Simulation summary

LaAu8Al4 (I4/mmm); DFT (r2SCAN); energy above the ground-state hull 18 meV/atom; atomisation energy per atom 4.02 eV per atom; N(EF) 0.38 per eV per atom; Sommerfeld constant without mass enhancement 11.6 mJ/(mol K²); ρ_calc 12.92 g/cm3; ΔHf (incl. SOC) -0.525 eV per atom
FeZr6Sb2 (P-62m, no. 189); PBEsol+DMFT; γ 26.451 mJ/(mol K²)
Cr2Pd9Pt (P4/mmm); DFT (r2SCAN); energy above the ground-state hull 25 meV/atom; atomisation energy per atom 4.24 eV per atom; N(EF) 1.43 per eV per atom; Sommerfeld constant without mass enhancement 40.4 mJ/(mol K²); ρ_calc 11.76 g/cm3; ΔHf (incl. SOC) -0.115 eV per atom
NbCaNO2 (P4mm, no. 99); DFT (r2SCAN); lowest optical-branch frequency at the BZ center (negative for an imaginary mode) 136.6 1/cm; Grüneisen coefficient at a temperature of 300 K 0.562; Cp(300 K) 96.95 J/(mol K); entropy S at T = 298.15 K 103.90 J/(mol K)
Ti2W10Al3Cu (Fmm2); PBEsol+DMFT; γ 32.86 mJ/(mol K²)
HfGeO4 (Cmmm); DFT-PBEsol; lowest optical-branch frequency at the BZ center (negative for an imaginary mode) 132.0 1/cm; direction-averaged optical dielectric constant 4.686; linear CTE α_avg (300 K) 3.471 ppm/K; Grüneisen coefficient at a temperature of 300 K 0.829; Cp(300 K) 112.56 J/(mol K); entropy S at T = 298.15 K 108.96 J/(mol K)
IrPdZn4 (C2/m); DFT (r2SCAN); energy above the ground-state hull 62 meV/atom; atomisation energy per atom 3.17 eV per atom; N(EF) 0.30 per eV per atom; Sommerfeld constant without mass enhancement 4.20 mJ/(mol K²); ρ_calc 11.19 g/cm3; ΔHf (incl. SOC) -0.313 eV per atom
NiTe6O13 (R-3, no. 148); r2SCAN+U; vibrational contribution to the entropy at 50 K 44 J/(mol K); vibrational contribution to the entropy at 100 K 134 J/(mol K); vibrational contribution to the entropy at 200 K 314 J/(mol K); vibrational contribution to the entropy at 298 K 458 J/(mol K); vibrational contribution to the entropy at 600 K 762 J/(mol K); vibrational contribution to the entropy at 1000 K 1006 J/(mol K)
ZrV4S10 (P-3m1, no. 164); PBEsol+DMFT; γ 51.45 mJ/(mol K²)
Fe4Co8GaSi3 (R-3m); DFT (r2SCAN); energy above the ground-state hull 0.0 meV/atom; atomisation energy per atom 4.97 eV per atom; N(EF) 0.15 per eV per atom; Sommerfeld constant without mass enhancement 5.8 mJ/(mol K²); ρ_calc 7.96 g/cm3
Mg6MnVO8 (P4/mmm); r2SCAN+U; vibrational contribution to the entropy at 50 K 3 J/(mol K); vibrational contribution to the entropy at 100 K 30 J/(mol K); vibrational contribution to the entropy at 200 K 136 J/(mol K); vibrational contribution to the entropy at 298 K 243 J/(mol K); vibrational contribution to the entropy at 600 K 485 J/(mol K); vibrational contribution to the entropy at 1000 K 678 J/(mol K)
barium trisulfide (BaS3) (P-421m, no. 113); r2SCAN+rVV10; isochoric heat capacity CV at T = 50 K 30.8 J/(mol K); isochoric heat capacity CV at T = 100 K 60.0 J/(mol K); isochoric heat capacity CV at T = 200 K 82.8 J/(mol K); isochoric heat capacity CV at T = 298 K 90.8 J/(mol K); isochoric heat capacity CV at T = 600 K 97.2 J/(mol K); isochoric heat capacity CV at T = 1000 K 98.8 J/(mol K)